First-principles data

* La2B4O9 (space group P-1): r2SCAN energy above hull 5 meV/atom, cohesive energy 6.98 eV/atom, density 4.98 g/cm³
* ScF3(110) (Pm-3m) covered by Xe(100) (Fm-3m): r2SCAN+rVV10 work of separation 0.0603 J/m², shortest distance across 3.37 Å, interface dipole -0.00872 eV
* ZnAgCaSi2 (space group I-4m2, tetragonal): PBEsol bulk modulus 84 GPa
* HfOSe (space group P2_13, cubic): r2SCAN bulk modulus 141 GPa
* Zr3TiZn8 (space group P3m1): r2SCAN magnetisation 0.28 T, spin polarisation at Fermi level -15 %
* Ta6W5Rh (space group Immm): r2SCAN (remark: metallic, and in good metals electrons carry most of the heat) bulk over shear modulus 2.42, longitudinal sound speed 4.78 km/s, transverse sound speed 2.47 km/s, mean sound speed 2.76 km/s, Debye temperature 322 K, minimum lattice thermal conductivity 0.83 W/(m K)
* Ru2Si, (010) film, about 8 Å thick, with W for the outermost Ru: optB88-vdW density of states within about 0.2 eV of the Fermi level 0.824 states/eV per atom
* Ga2Cr3TiC2 (space group P3m1, trigonal): r2SCAN elastic constant (C11) 266 GPa, elastic constant (C12) 79.9 GPa, elastic constant (C13) 68.7 GPa, elastic constant (C33) 270 GPa, elastic constant (C44) 104 GPa, elastic constant (C14) -3.8 GPa